Simulation summary

According to r²SCAN, ZnIn2GeN4 (I-4) has a cell volume V (Z = 2) of 213.1 Å³.
According to r²SCAN, Ni has a conventional cell volume of 42.03 Å³ and a number of atoms in the cell of 4.
According to PBE, AgInS$_2$ (R32) has a conventional cell volume (hexagonal axes, 36 atoms) of 1128 Å³ and a volume per atom of 31.33 Å³.
At the r²SCAN+rVV10 level, SrTe$_3$ (P$\bar{4}$2$_1$m) shows a unit cell volume of 261.8 Å³ and a number of atoms in the cell of 8.
According to PET-OMat-S (machine-learned potential), Cr$_8$Sn (I4/mmm) has a unit-cell volume of 229.9 Å³ and a number of atoms in the cell of 18.
According to vdW-DF-cx, Ba2GdInTe5 (Cmc21) has a unit cell volume of 1270 Å³ and a number of formula units Z of 4.
At the r²SCAN level, CaRh$_2$Ge$_2$ (P4/nmm) shows a cell volume of 178.2 Å³ and a number of atoms in the cell of 10.
According to r²SCAN, Ba$_2$CaBi$_2$ (Pnma) has a cell volume of 862.4 Å³ and a number of atoms in the cell of 20.
According to r²SCAN+rVV10, Na$_2$UZr$_2$Se$_6$ (C2/m) has a volume of the conventional unit cell (22 atoms) of 558.1 Å³ and a volume per atom of 25.37 Å³.
At the MACE-MPA-0 (machine-learned potential) level, IrBiTe (Pmn2$_1$) shows a cell volume (Z = 2) of 151.4 Å³ and a volume per atom of 25.23 Å³.
At the SevenNet-l3i5 (machine-learned potential) level, cubic Cs3AlF6 (Fm-3m) shows a volume of the unit cell (40 atoms) of 837.0 Å³.
According to r²SCAN, Mn$_3$AlC (Pm$\bar{3}$m) has a unit-cell volume of 62.00 Å³ and a number of formula units Z of 1.
At the r²SCAN level, V5Mo2Rh (I4/mmm) shows a unit cell volume of 220.3 Å³, a number of atoms in the cell of 16 and a volume per atom of 13.77 Å³.
At the PBEsol level, MnPb$_2$ (I4/mcm) (remark: not the ground state) shows a unit cell volume of 268.7 Å³ and a number of atoms in the cell of 12.
At the r²SCAN level, NaCl-type HfC shows a unit-cell volume (8 atoms) of 99.50 Å³.
According to PBEsol, Ru$_3$Al$_5$ (Pmm2) has a unit-cell volume (Z = 1) of 112.8 Å³.